Calculations on F incorporated on the O sublattice in Be3O4Sr (space group P-62c) (defect at 2d (2/3, 1/3, 0.25), optimal synthesis conditions for its formation) with r2SCAN with HSE06 band edges yield a formation energy in the +1 charge state with the Fermi level at the valence band maximum of -3.40 eV. Calculations on Sb incorporated on the Sn sublattice in GeO4Sn (space group I4_1md) (defect formation energy minimized over growth conditions) with r2SCAN with HSE06 band edges (remark: further charges may be stable) yield a formation energy in the +1 charge state with the Fermi level at the valence band maximum of -2.90 eV. With r2SCAN with HSE06 band edges, we obtain for Ga on Cu's site in CuGa2AsSe2 (space group I-4m2) (in the growth that favours it most) a formation energy in the +2 charge state with the Fermi level at the valence band maximum of -0.10 eV, a formation energy in the +1 charge state with the Fermi level at the valence band maximum of 0.75 eV and a formation energy in the 0 charge state with the Fermi level at the valence band maximum of 1.63 eV. With r2SCAN with HSE06 band edges, we obtain for interstitial In in bixbyite In2O3 (space group Ia-3) (defect formation energy minimized over growth conditions) (remark: further charges may be stable) a formation energy in the +3 charge state with the Fermi level at the valence band maximum of -3.98 eV. Calculations on Na on K's site in K3Na2SnP3 (space group Cmce) (site 8f at 0 0.24 0.18, in the growth that favours it most) with r2SCAN+rVV10 with HSE06 band edges yield a formation energy in the +2 charge state with the Fermi level at the valence band maximum of 0.31 eV, a formation energy in the +1 charge state with the Fermi level at the valence band maximum of 0.03 eV, a formation energy in the 0 charge state with the Fermi level at the valence band maximum of 0.14 eV, a formation energy in the -1 charge state with the Fermi level at the valence band maximum of 2.38 eV and a formation energy in the -2 charge state with the Fermi level at the valence band maximum of 4.67 eV. With r2SCAN+rVV10 with HSE06 band edges, we obtain for Li incorporated on the Mg sublattice in Cd4MgSe5 (space group I-4) (defect formation energy minimized over growth conditions) a formation energy in the +1 charge state with the Fermi level at the valence band maximum of 1.05 eV, a formation energy in the 0 charge state with the Fermi level at the valence band maximum of 1.07 eV and a formation energy in the -1 charge state with the Fermi level at the valence band maximum of 1.36 eV. Calculations on interstitial O in Ca5Ga6O14 (space group Cmc2_1) (defect formation energy minimized over growth conditions) with r2SCAN with HSE06 band edges yield a formation energy in the +2 charge state with the Fermi level at the valence band maximum of 0.18 eV, a formation energy in the +1 charge state with the Fermi level at the valence band maximum of 0.75 eV, a formation energy in the 0 charge state with the Fermi level at the valence band maximum of 2.10 eV, a formation energy in the -1 charge state with the Fermi level at the valence band maximum of 4.55 eV and a formation energy in the -2 charge state with the Fermi level at the valence band maximum of 7.00 eV. With r2SCAN with HSE06 band edges, we obtain for interstitial P in Al2GaP3 (space group Cc) (defect formation energy minimized over growth conditions) a formation energy in the +3 charge state with the Fermi level at the valence band maximum of 2.60 eV, a formation energy in the +2 charge state with the Fermi level at the valence band maximum of 2.61 eV, a formation energy in the +1 charge state with the Fermi level at the valence band maximum of 2.45 eV, a formation energy in the 0 charge state with the Fermi level at the valence band maximum of 3.63 eV and a formation energy in the -1 charge state with the Fermi level at the valence band maximum of 4.90 eV. With r2SCAN with HSE06 band edges, we obtain for Co on Mg's site in Ba2MgC6O6N6 (space group R-3) (in equilibrium with the phases into which the crystal would decompose) a formation energy in the +2 charge state with the Fermi level at the valence band maximum of -0.49 eV, a formation energy in the 0 charge state with the Fermi level at the valence band maximum of 0.94 eV and a formation energy in the -1 charge state with the Fermi level at the valence band maximum of 5.49 eV. With r2SCAN with HSE06 band edges, we obtain for interstitial H in NaBH4 (space group P42/nmc) (in equilibrium with the phases into which the crystal would decompose) a formation energy in the +1 charge state with the Fermi level at the valence band maximum of -1.38 eV, a formation energy in the 0 charge state with the Fermi level at the valence band maximum of 2.99 eV and a formation energy in the -1 charge state with the Fermi level at the valence band maximum of 7.00 eV. Calculations on N on Se's site in Cu2MgSnSe4 (space group I-4) (in the growth that favours it most) with r2SCAN with HSE06 band edges yield a formation energy in the 0 charge state with the Fermi level at the valence band maximum of 3.15 eV and a formation energy in the -1 charge state with the Fermi level at the valence band maximum of 3.20 eV. With r2SCAN with HSE06 band edges, we obtain for Be incorporated on the B sublattice in kotoite (B2Mg3O6) (defect formation energy minimized over growth conditions) a formation energy in the +1 charge state with the Fermi level at the valence band maximum of 1.76 eV, a formation energy in the 0 charge state with the Fermi level at the valence band maximum of 2.31 eV and a formation energy in the -1 charge state with the Fermi level at the valence band maximum of 3.92 eV.